r2SCAN run on NaYSSe (R3m, #160), under +3% shear between [0001] and [1-100] finished: median photon energy hν for optical transitions = 6.249 eV, strain energy = 1.788 meV per atom, shearing stress = 0.820 GPa
HSE06 run on BeCu2GeS4 (C2, #5) finished: median photon energy hν for optical transitions = 7.058 eV